Calculated properties

When P63/mmc Ti2AlN(0001) on P21/c La2SiO5(010) is calculated with r²SCAN+rVV10 with HSE06 band edges (remark: this method failed a lab check: a barrier's change between two metals on one substrate), the Ec − EF at the interface is 1.70 eV and the EF − Ev at the interface is 4.54 eV.

We ran r2SCAN on the (001) surface of MnIr3Al4 (Pmmm) (ending in IrAl over IrAl and MnAl) and found that its E_vac − EF is 5.1 eV.

We ran PBEsol+DMFT on MoWS2Se2 (Cm) and found that its largest persistent d-electron local moment in the paramagnet is 0.000 μ_B and its largest instantaneous d-shell moment m_inst is 1.734 μ_B.

We ran r²SCAN shifted to the HSE06 gap on RaCaSn (Pnma) and found that its refractive index n along [100] at λ = 589 nm is 3.73, its refractive index along the b axis at 589 nm is 3.57 and its n (E ∥ c, λ = 589 nm) is 3.63.

We ran r2SCAN on TaNb4Sn (C2/m) and found that its absorptive part of the interband relative permittivity at 3 eV is 19 and its absorptive part of the interband relative permittivity at 5 eV is 15.

We ran r2SCAN on Mg15Zn (P-6m2) and found that its unscreened Drude ħω_p is 6.28 eV, its ħω of the lowest plasmon is 10.96 eV, its Q_LSP (−ε′/ε″) at 633 nm is 3.5, its solar absorptance αs (opaque) is 11 %, its visible light transmittance of a 10 nm film is 23 % and its width of the hyperbolic frequency range is 0.00 eV.

We ran r²SCAN+rVV10 with HSE06 band edges on a V_{Mg} center in Rb2Mg5As4 (Cmcm) (Wyckoff 4c, x = 0, y = 0.01, z = 0.25) and found that its double acceptor level (2-/1-) above Ev is 1.15 eV and its double acceptor level (2-/1-) below Ec is 0.96 eV.

We ran r²SCAN+rVV10 on AgHg2GaS4 (Pmn21) and found that its K0 is 64 GPa.